Computed values

compound	symmetry	theory	result
C36H26S4	P-1	r2SCAN+rVV10	electrons per atom (filled shells, C 2p) 3.1; electrons per atom (filled shells, H 1s) 0.7; band centre from the valence band top (filled shells, H 1s) -6.59 eV; electrons per atom (filled shells, S 3p) 3.9; band centre from the valence band top (filled shells, S 3p) -4.48 eV
VOF2	P1, No. 1	r2SCAN+U	electrons per atom (filled shells, V 3d) 2.9; band centre from the valence band top (filled shells, V 3d) -3.42 eV; electrons per atom (filled shells, O 2p) 4.6; band centre from the valence band top (filled shells, O 2p) -3.42 eV; electrons per atom (filled shells, F 2p) 5.6; band centre from the valence band top (filled shells, F 2p) -4.66 eV
CsTlThCl6	P-31c, No. 163	r2SCAN+rVV10	electrons per atom (filled shells, Cs 5p) 6.0; band centre from the valence band top (filled shells, Cs 5p) -6.19 eV; electrons per atom (filled shells, Tl 6s) 2.0; band centre from the valence band top (filled shells, Tl 6s) -2.72 eV; electrons per atom (filled shells, Tl 6p) 0.6; electrons per atom (filled shells, Th 6d) 2.0
C16H12N6S4Zn	P-1, No. 2	r2SCAN+rVV10	electrons per atom (filled shells, Zn 3d) 9.9; band centre from the valence band top (filled shells, Zn 3d) -5.83 eV; electrons per atom (filled shells, C 2p) 2.6; band centre from the valence band top (filled shells, C 2p) -5.16 eV; electrons per atom (filled shells, N 2p) 3.9; band centre from the valence band top (filled shells, N 2p) -5.26 eV